Calculated properties

formula & space group & functional & result \\
\hline
HfPtIn$_{5}$ & P4/mmm & vdW-DF-C09 & cell volume (Z = 1) 154.4 Å³ \\
La$_{6}$WO$_{12}$ & R$\bar{3}$ & HSE06 hybrid DFT & cell volume (hexagonal axes) 907.4 Å³; number of atoms in the cell 57 \\
SrNdGaGeO$_{6}$ & P2$_{1}$ & r2SCAN meta-GGA & cell volume 225.4 Å³; number of formula units Z 2; volume per atom 11.27 Å³ \\
HfZrCO & P3m1 & DFT (PBE) & cell volume 50.07 Å³; number of formula units Z 1 \\
CsMnSe$_{2}$ & I$\bar{4}$m2 & r2SCAN+rVV10 & cell volume (Z = 2) 237.5 Å³ \\
NiP$_{4}$F$_{12}$ & I$\bar{4}$3m & r2SCAN+rVV10 & cell volume 588.2 Å³; number of atoms in the cell 34 \\
Ni$_{2}$InGa$_{2}$ & P$\bar{3}$m1 & r2SCAN meta-GGA & cell volume (5 atoms) 75.50 Å³; volume per atom 15.10 Å³ \\
Ni$_{2}$CoTe$_{2}$ & P2$_{1}$/m & DFT (PBE) & cell volume (Z = 2) 176.6 Å³; volume per atom 17.66 Å³ \\